hexagonal ScZnIn (P63mc, no. 186) was studied in r²SCAN, where its unit cell volume equals 120.5 Å³ and its number of atoms in the cell equals 6. Within GGA-PBEsol, orthorhombic Ba6HfSn3O14 (Amm2, no. 38) is found to have a unit cell volume of 735.2 Å³ and a number of atoms in the cell of 48. Rb2CaSnIBr5 (Pmmm) was studied in GGA-PBEsol, where its unit cell volume equals 384.0 Å³ and its number of formula units Z equals 1. Within MACE-MPA-0+D3(BJ) (machine-learned potential), rhombohedral InGa6P7 (R3, no. 146) is found to have a unit cell volume (hexagonal axes, 42 atoms) of 882.4 Å³. hexagonal ScRh6P4 (P-6m2, no. 187) was studied in r²SCAN, where its unit cell volume (Z = 1) equals 152.1 Å³. Within PET-MAD-S 1.6+D3(BJ) (machine-learned potential), monoclinic HfTiBr6Cl2 (P2, no. 3) is found to have a unit cell volume (10 atoms) of 299.3 Å³. cubic MgSn2TeO6 (Fm-3m, no. 225) was studied in r²SCAN, where its unit cell volume equals 500.3 Å³, its number of atoms in the cell equals 40 and its volume per atom equals 12.51 Å³. monoclinic K3SbO4 (P2/c, no. 13) was studied in r²SCAN, where its unit cell volume (Z = 2) equals 259.0 Å³.